First-principles data

## PaRu₃ in Pm3̄m, #221
r²SCAN results
mean E_vac for a set of vacancies: 1.73 eV

## Hf₂Ni₃Cu₄ in C2/m, #12
r²SCAN results
mean E_vac for a set of vacancies: 1.81 eV

## Pd₂PtBi in Pmma, #51
r²SCAN+rVV10 results
mean E_vac for a set of vacancies: 0.46 eV

## Ca₂Zn₁₇ in R3̄m, #166
r²SCAN results
mean E_vac for a set of vacancies: 0.83 eV

## PrTcAl in Imma
r²SCAN results
mean E_vac for a set of vacancies: 1.81 eV

## Ba₂Rh₂Pb in C2/c, #15
r²SCAN results
mean E_vac for a set of vacancies: 1.20 eV

## Zr5ZnSb2 in Pnma
r²SCAN+rVV10 results
mean E_vac for a set of vacancies: 1.96 eV

## Fe₄CoGa₂ in R3̄m, #166
r²SCAN results
mean E_vac for a set of vacancies: 0.70 eV

## La₃Y₂Mg₃ in Immm, #71
r²SCAN results
mean E_vac for a set of vacancies: 1.36 eV